- cubic ordered NaTa0.75Nb0.25O3 (No. 229): PBEsol (remark: doubtful) CBM effective mass 0.40 m0
- cubic BSbO4 (No. 216): WC CBM effective mass 0.50 m0
- rhombohedral Rb2ZnPu3O12 (No. 166): r²SCAN CBM effective mass 27.00 m0
- O3-NiO2, 2D sheet, 3 monolayers: r2SCAN+D3(BJ) CBM effective mass 0.87 m0
- rhombohedral Ba3LuCrS6 (No. 167): r2SCAN+rVV10 CBM effective mass 2.10 m0
- chalcopyrite CuGaTe2, +0.5% axial strain in the [110] direction: r²SCAN CBM effective mass 0.07 m0
- B1 ZnO, -0.5% axial strain in the [111] direction: HSEsol CBM effective mass 0.22 m0 [lab value: unstrained ZnO (P63mc): electron mass = 0.25 m_e (bare mass, polaron effect removed, cyclotron resonance)]
- C4H6Cl4N2Te (P-1): r2SCAN+rVV10 CBM effective mass 2.20 m0
- orthorhombic ordered Mg0.25Zn0.25Hg0.5Se0.25Te0.75 (No. 25): r²SCAN CBM effective mass 0.07 m0
- monoclinic Al2O3 (No. 12): r²SCAN CBM effective mass 0.41 m0
- KLi2Bi (Pmmn): WC (remark: doubtful: the gap is so narrow that the bands may be inverted) CBM effective mass 0.09 m0
- Cd4SeSPo2 (I-4): HISS+SOC CBM effective mass 0.05 m0
- monoclinic Al4SnO8 (No. 12): LDA CBM effective mass 0.41 m0
- cubic CsPm3F10 (No. 225): r²SCAN CBM effective mass 1.90 m0
- triclinic RbSO4F (No. 2): r²SCAN CBM effective mass 16.00 m0
- trigonal TeAsI (No. 156): HSE06+D3 (remark: doubtful: two programs disagree under rev-vdW-DF2) CBM effective mass 0.41 m0
- Tl2GeO3 (Cmc21): HSE06 with spin-orbit coupling where it matters, over all directions CBM effective mass 0.43 m0
- triclinic C4H4Cl2 (No. 2), pressurized to 4.5 GPa: HSE06+D3 CBM effective mass 0.79 m0
- orthorhombic SeOF2 (No. 29): r2SCAN+rVV10 CBM effective mass 1.10 m0
- monoclinic C6H4S4 (No. 14): r2SCAN+rVV10 CBM effective mass 1.50 m0
- orthorhombic CeS3 (No. 63): r2SCAN+rVV10 CBM effective mass 16.00 m0
- orthorhombic BiMn2O2(PO4) (No. 62): r2SCAN+U CBM effective mass 1.00 m0
- In(SeO3)F (P-1): r²SCAN CBM effective mass 0.84 m0
- TlPb2LaSe4 (P2/m): r2SCAN+rVV10 CBM effective mass 0.54 m0